First-principles data

ordered In₀.₄Ga₀.₆As₀.₈Sb₀.₂ (space group No. 119) by SCAN+rVV10 => unit-cell volume (20 atoms) 515.8 Å³